With r2SCAN meta-GGA, we obtain for TiNiRhSn (space group F-43m) a reflectance (450 nm) of 49 %, a reflectance (550 nm) of 48 %, a reflectance (633 nm) of 49 % and a reflectance (650 nm) of 48 %.
Calculations on CaH3Ni (space group Pm-3m, cubic) with r2SCAN meta-GGA yield a reflectance (450 nm) of 22 %, a reflectance (550 nm) of 14 %, a reflectance (633 nm) of 29 % and a reflectance (650 nm) of 63 %.
Calculations on Ag2CdCl9Cs3 (space group P-3m1, trigonal) with r2SCAN+rVV10 yield a reflectance (450 nm) of 3 %, a reflectance (550 nm) of 2 %, a reflectance (633 nm) of 6 % and a reflectance (650 nm) of 6 %.
Calculations on AlRu5Zr4 (space group P4/mmm, tetragonal) with r2SCAN meta-GGA yield a reflectance (450 nm) of 51 %, a reflectance (550 nm) of 49 %, a reflectance (633 nm) of 49 % and a reflectance (650 nm) of 50 %.
With r2SCAN meta-GGA, we obtain for ZnAl7 (space group Fm-3m) a reflectance (450 nm) of 89 %, a reflectance (550 nm) of 88 %, a reflectance (633 nm) of 85 % and a reflectance (650 nm) of 83 %.
Calculations on Ag6La5Sc (space group Immm, orthorhombic) with r2SCAN meta-GGA yield a reflectance (450 nm) of 45 %, a reflectance (550 nm) of 49 %, a reflectance (633 nm) of 53 % and a reflectance (650 nm) of 54 %.
Calculations on Ca8IrMg2 (space group C2/m, monoclinic) with r2SCAN meta-GGA yield a reflectance (450 nm) of 52 %, a reflectance (550 nm) of 59 %, a reflectance (633 nm) of 63 % and a reflectance (650 nm) of 64 %.
Calculations on FeIr3 (space group I4/mmm, tetragonal) with r2SCAN meta-GGA yield a reflectance (450 nm) of 71 %, a reflectance (550 nm) of 69 %, a reflectance (633 nm) of 67 % and a reflectance (650 nm) of 68 %.